First-principles data

At the r2SCAN level, TiSi2N4 in Pbca shows a density of 3.63 g/cm³ and a cohesive energy of 5.99 eV/atom.
According to r2SCAN, the (130) surface of TiSnO3 in I4/m has a surface energy of 0.28 J/m².
According to r2SCAN+U, Ca2NiTe4O10Cl2 in P-1 has a bulk modulus of 50 GPa.
At the r2SCAN level, brannerite-type MgV2O6 shows a mean on site force constant (Mg) of 117 N/m, a mean on site force constant (V) of 658 N/m and a mean on site force constant (O) of 260 N/m.
According to PBEsol, FrCs3Cl4 in Cmmm has a bulk modulus of 15 GPa.
According to r2SCAN with HSE06 band edges, a V_O center in Cu3POSe3 in Cm (in the growth environment that most promotes this defect) (remark: further charges may be stable) has a formation energy with Fermi level at valence band top (charge 0) of 0.31 eV.
At the r2SCAN level, Sc4CoNi2Pt in R-3m shows a nearest neighbours (Sc–Ni) of 2.70 Å, a nearest neighbours (Sc–Co) of 2.71 Å and a nearest neighbours (Sc–Pt) of 2.78 Å.
At the r2SCAN level, Y4Pt9Al24 in P-1 shows a mean Bader charge (Y) of 1.57 e, a mean Bader charge (Pt) of -4.63 e and a mean Bader charge (Al) of 1.50 e.
At the r2SCAN and r2SCAN+rVV10 level, SrTeSe2 in Pm (remark: signs depend on the cell's orientation) shows an electrons' part of the Pockels coefficient (r33) of 14.5 pm/V, an electrons' part of the Pockels coefficient (r23) of 8.21 pm/V, an electrons' part of the Pockels coefficient (r42) of 10.2 pm/V, an electrons' part of the Pockels coefficient (r53) of -4.62 pm/V, an electrons' part of the Pockels coefficient (r11) of 6.54 pm/V and an electrons' part of the Pockels coefficient (r13) of -1.61 pm/V.
At the r2SCAN level, T2-Mo5SiB2 shows a field gradient Vzz (Si) of 1.55 ×10²¹ V/m², a field gradient's asymmetry (Si) of 0.00, a field gradient Vzz (B) of 0.55 ×10²¹ V/m², a field gradient's asymmetry (B) of 0.29, a quadrupole coupling size (B) of 0.542 MHz and a highest NQR line (B) of 0.275 MHz.
At the r2SCAN+rVV10 shifted to the HSE06 gap level, LiBaSbSe3 in Pbam shows a refractive index at 589 nm (along a) of 2.70, a refractive index at 589 nm (along b) of 2.64 and a refractive index at 589 nm (along c) of 2.66.
At the r2SCAN level, Ac2MgTiS6 in C2/m shows an electrons per atom (filled shells, Ac 6d) of 1.7, an electrons per atom (filled shells, Ac 5f) of 0.5, a band centre from the valence band top (filled shells, Ac 5f) of -3.39 eV, an electrons per atom (filled shells, Ti 3d) of 2.5, an electrons per atom (filled shells, S 3p) of 4.8 and a band centre from the valence band top (filled shells, S 3p) of -2.31 eV.
At the r2SCAN+rVV10 and r2SCAN level, Ba3SbBO3 in P63/mmc shows an electron Frohlich coupling of 2.72, an electron polaron binding of 89 meV, an electron polaron mass of 2.2 m_e, a hole Frohlich coupling of 2.79, a hole polaron binding of 92 meV and a mean longitudinal polar phonon of 31 meV.
At the r2SCAN+rVV10 level, rhombohedral Bi2Te3 (0001) in R-3m shows a surface ionization energy of 5.66 eV. Experimentally, Bi2Te3 (R-3m) has a surface ionisation energy of 5.3 eV (photoemission threshold).
According to r2SCAN+rVV10, K2LaBiS4 in P2/m has a band centre from the valence band top (filled shells, Bi 6s) of -9.40 eV, an electrons per atom (filled shells, Bi 6p) of 2.1, an electrons per atom (filled shells, S 3p) of 4.9 and a band centre from the valence band top (filled shells, S 3p) of -1.37 eV.
According to r2SCAN+rVV10, NaAlTe2 in I4/mcm has a volume of 28.7 Å³ per atom.